When Cd2Ga2O5 in R3m is calculated with PBEsol+U, the conventional cell volume (hexagonal axes, 27 atoms) is 337.9 Å³.
When KSnS3 in P-1, No. 2 is calculated with PBEsol, the unit cell volume is 272.1 Å³ and the number of formula units Z is 2.
We ran r2SCAN on MnPdPtNi9 in P4mm and found that its conventional cell volume (12 atoms) is 139.6 Å³ and its volume per atom is 11.64 Å³.
When TiSe5 in Fmm2, No. 42 is calculated with r2SCAN+D4, the unit-cell volume is 609.6 Å³ and the number of atoms in the cell is 24.
When WAl3 in I4/mmm is calculated with PBEsol, the cell volume is 119.4 Å³, the number of atoms in the cell is 8 and the volume per atom is 14.92 Å³.
We ran AM05 on NaKHgTe in F-43m and found that its unit cell volume (Z = 4) is 487.2 Å³.
When Sc2OCl2 in R-3m, No. 166 is calculated with r2SCAN+rVV10, the unit cell volume (hexagonal axes, Z = 6) is 570.3 Å³ and the volume per atom is 19.01 Å³.
We ran BLYP on ScTaPd2Ge2 in R3m, No. 160 and found that its unit cell volume (hexagonal axes, 18 atoms) is 352.6 Å³.
When IrSi2 in Fm-3m, No. 225 is calculated with r2SCAN, the unit cell volume is 183.0 Å³ and the number of atoms in the cell is 12.
We ran r2SCAN on LiBa(CO3)F in P-6, No. 174 and found that its unit cell volume is 91.14 Å³, its number of formula units Z is 1 and its volume per atom is 13.02 Å³.
We ran PET-MAD-S 1.6 (machine-learned potential) on W3PdGe2Si3 in Fmm2, No. 42 and found that its cell volume V (Z = 4) is 514.2 Å³.
We ran HSE06 on SrPd2In in R-3m, No. 166 and found that its volume of the conventional unit cell (hexagonal axes) is 290.5 Å³, its number of atoms in the cell is 12 and its volume per atom is 24.21 Å³.